Task: estimate the PBEsol result for monoclinic HfTiN2O in Cm, #8 (+3.38% shear deformation between [100] and [010]) (remark: doubtful: the cells may differ in a second way, such as a distortion that only some of them made, so their differences needn't come from the stated change).
Answer: average nearest-neighbour interatomic distance 2.001 Å, d_min(Ti–first shell) 1.847 Å and distance from titanium to the furthest atom in its first coordination sphere 2.288 Å

Q: What does PBEsol give for a (110)-oriented monoclinic ordered W0.6Mo0.4 surface in C2/m, #12 (8.4-Å-thick slab)?
A: The average nearest-neighbour interatomic distance is 2.586 Å, the separation of the film's two opposite outermost atomic planes is 7.204 Å and the minimum distance between any two atoms is 2.517 Å.

Q: What does r²SCAN+D3(BJ) give for a sheet of 3R-TaS2 in R3m (4 layers)?
A: The average nearest-neighbour interatomic distance is 2.467 Å, the geometric thickness (center to center of the outermost atoms) is 21.50 Å and the mean spacing of neighbouring layers is 6.130 Å.

Task: estimate the PBE+D3(BJ) result for an isolated sheet of rhombohedral ordered InSe0.5S0.5 in R3m, #160 (thickness of 3 layers).
Answer: average nearest-neighbour interatomic distance 2.598 Å, geometric thickness (center to center of the outermost atoms) 21.64 Å and mean spacing of neighbouring layers 8.186 Å

Task: estimate the PBEsol result for trigonal Sn3Se2Te in P-3m1, #164 (in the Pb3Se2Te lattice).
Answer: average nearest-neighbour interatomic distance 3.085 Å and mean bond length between the Sn site and its 6 nearest neighbours 3.109 Å

Q: What does PBE give for an isolated sheet of YInSe2Cl2 (in the YInTe2Cl2 lattice)?
A: The average nearest-neighbour interatomic distance is 2.617 Å, the geometric thickness (center to center of the outermost atoms) is 3.128 Å and the mean bond length between the Se site and its 3 nearest neighbours is 2.780 Å.

Q: What does PBE give for tetragonal ZrNbN2 in P4/mmm, #123 (-3% [110] uniaxial strain, lateral dimensions fixed)?
A: The average nearest-neighbour interatomic distance is 2.186 Å, the d_min(Zr–first shell) is 2.186 Å and the distance from zirconium to the furthest atom in its first coordination sphere is 2.254 Å.

Task: estimate the PBEsol result for a (010)-oriented orthorhombic Fe2Co2PtNi surface in Amm2, #38 (7.3-Å-thick slab).
Answer: average nearest-neighbour interatomic distance 2.457 Å, separation of the film's two opposite outermost atomic planes 5.588 Å and minimum distance between any two atoms 2.408 Å

Q: What does PBEsol give for a (100)-oriented monoclinic yttrium niobate surface in P21, #4 (10.2-Å-thick slab)?
A: The average nearest-neighbour interatomic distance is 1.986 Å, the separation of the film's two opposite outermost atomic planes is 9.592 Å and the minimum distance between any two atoms is 1.816 Å.

Q: What does PBEsol give for tetragonal YRu2Si2 in I4/mmm, #139 (in the LaRu2Si2 lattice)?
A: The average nearest-neighbour interatomic distance is 2.555 Å and the mean bond length between the Y site and its 18 nearest neighbours is 3.284 Å.

Q: What does PBE give for rhombohedral FeCoAl2As2 in R-3m, #166 ((11-20)-plane biaxial strain: +2%, cell clamped out of plane)?
A: The average nearest-neighbour interatomic distance is 2.448 Å, the d_min(Co–first shell) is 2.433 Å and the distance from cobalt to the furthest atom in its first coordination sphere is 2.445 Å.

Q: What does PBEsol give for tetragonal YAu2 in I4/mmm, #139 (in the ScAu2 lattice)?
A: The average nearest-neighbour interatomic distance is 2.868 Å and the mean bond length between the Y site and its 10 nearest neighbours is 2.879 Å.

Q: What does PBEsol give for fluorite-type strontium chloride (-4.5% [111] uniaxial strain, lateral dimensions fixed)?
A: The average nearest-neighbour interatomic distance is 2.895 Å, the d_min(Cl–first shell) is 2.895 Å and the distance from chlorine to the furthest atom in its first coordination sphere is 2.961 Å.

Task: estimate the PBEsol result for trigonal HfMoCO in P3m1, #156 (in the HfMoCN lattice).
Answer: average nearest-neighbour interatomic distance 2.195 Å and mean bond length between the O site and its 6 nearest neighbours 2.259 Å

Q: What does PBEsol give for trigonal In2AlN3 in P-3m1, #164 (+3% shear deformation between [0001] and [11-20])?
A: The average nearest-neighbour interatomic distance is 2.175 Å, the d_min(N–first shell) is 2.102 Å and the distance from nitrogen to the furthest atom in its first coordination sphere is 2.340 Å.

Task: estimate the PBEsol result for Ta2CoNi in Pmmm (on the lattice of W2CoNi).
Answer: average nearest-neighbour interatomic distance 2.616 Å and mean bond length between the Ta site and its 12 nearest neighbours 2.627 Å

Q: What does PBE give for the (110) surface of MgLiBi in F-43m (11.6 Å film) (remark: doubtful: the cells may differ in a second way, such as a distortion that only some of them made, so their differences needn't come from the stated change)?
A: The average nearest-neighbour interatomic distance is 2.860 Å, the separation of the film's two opposite outermost atomic planes is 10.37 Å and the minimum distance between any two atoms is 2.702 Å.

Q: What does r2SCAN give for the (110) surface of Sc4InN5 in I4/mmm (4.5 Å film)?
A: The average nearest-neighbour interatomic distance is 2.155 Å, the separation of the film's two opposite outermost atomic planes is 2.397 Å and the minimum distance between any two atoms is 2.125 Å.

Task: estimate the PBE result for a (110)-oriented chalcopyrite lithium indium telluride surface in I-42d, #122 (11.5-Å-thick slab).
Answer: average nearest-neighbour interatomic distance 2.758 Å, separation of the film's two opposite outermost atomic planes 9.992 Å and minimum distance between any two atoms 2.674 Å

Q: What does PBEsol give for GaAlP2 in R3m (on the lattice of GaAlAs2)?
A: The average nearest-neighbour interatomic distance is 2.454 Å and the mean bond length between the P site and its 4 nearest neighbours is 2.454 Å.

Task: estimate the PBEsol result for cubic CoCuGa2 in Fm-3m, #225 (in the CoCuAl2 lattice).
Answer: average nearest-neighbour interatomic distance 2.500 Å and mean bond length between the Ga site and its 8 nearest neighbours 2.500 Å

Task: estimate the PBEsol result for tetragonal LuCu2Si2 in I4/mmm, #139 (in the CaCu2Si2 lattice).
Answer: average nearest-neighbour interatomic distance 2.500 Å and mean bond length between the Lu site and its 16 nearest neighbours 3.118 Å

Q: What does PBE give for a (010)-oriented monoclinic PdNiGeSi surface in P21/m, #11 (6.9-Å-thick slab)?
A: The average nearest-neighbour interatomic distance is 2.315 Å, the separation of the film's two opposite outermost atomic planes is 5.314 Å and the minimum distance between any two atoms is 2.229 Å.

Q: What does PBEsol give for MgO in Fm-3m (+3% shear strain between [110] and [001])?
A: The average nearest-neighbour interatomic distance is 2.108 Å, the d_min(Mg–first shell) is 2.108 Å and the distance from magnesium to the furthest atom in its first coordination sphere is 2.108 Å.

Q: What does PBEsol give for the (11-20) surface of InGaS3 in R3c (12.7 Å film)?
A: The average nearest-neighbour interatomic distance is 2.310 Å, the separation of the film's two opposite outermost atomic planes is 13.11 Å and the minimum distance between any two atoms is 2.233 Å.

Task: estimate the PBEsol result for rhombohedral ordered Hg0.5Cd0.5Se in R3m, #160 (in the HgZnSe2 lattice).
Answer: average nearest-neighbour interatomic distance 2.546 Å and mean bond length between the Cd site and its 4 nearest neighbours 2.542 Å

Task: estimate the PBEsol result for a (100)-oriented tetragonal ordered Zr0.5Ti0.5O2 surface in I-4m2, #119 (3.9-Å-thick slab).
Answer: average nearest-neighbour interatomic distance 1.898 Å, separation of the film's two opposite outermost atomic planes 3.218 Å and minimum distance between any two atoms 1.785 Å

Task: estimate the PBEsol result for the (110) surface of double perovskite Cs2AgInF6 in Fm-3m (9.6 Å film).
Answer: average nearest-neighbour interatomic distance 2.296 Å, separation of the film's two opposite outermost atomic planes 8.969 Å and minimum distance between any two atoms 2.018 Å

Q: What does PBEsol give for a (100) film of Sn (about 9 Å thick, with Ge for the outermost Sn)?
A: The average nearest-neighbour interatomic distance is 2.877 Å, the geometric thickness (center to center of the outermost atoms) is 4.809 Å and the shortest interatomic distance between a substituted site and the remainder of the film is 2.877 Å.

Q: What does PBEsol give for an isolated sheet of Sb3GaSe3STe2?
A: The average nearest-neighbour interatomic distance is 2.705 Å, the geometric thickness (center to center of the outermost atoms) is 6.586 Å, the cell parameter a is 3.974 Å, the lattice parameter b is 7.044 Å, the mean separation ⟨d⟩ between selenium and its 3 closest neighbors is 2.770 Å and the mean separation ⟨d⟩ between sulfur and its 3 closest neighbors is 2.705 Å.

Q: What does r2SCAN give for orthorhombic Ta2CSi in Pmm2, #25 (in the W2CSi lattice)?
A: The average nearest-neighbour interatomic distance is 2.286 Å and the average first-shell bond length around the Ta site is 2.196 Å.

Task: estimate the PBEsol result for perovskite TiFeO3 in Pnma (+2% biaxial strain in the (100) plane, other dimensions held) (remark: not the ground state).
Answer: average nearest-neighbour interatomic distance 1.985 Å, d_min(O–first shell) 1.963 Å and distance from oxygen to the furthest atom in its first coordination sphere 2.082 Å